Simulation summary

Within DFT-r2SCAN, monoclinic HgCu₂GeTeS₃ [Cm] (at 300 K) is found to have a frequency below which heat is carried (50%) of 25 cm-1 and a frequency below which heat is carried (90%) of 82 cm-1.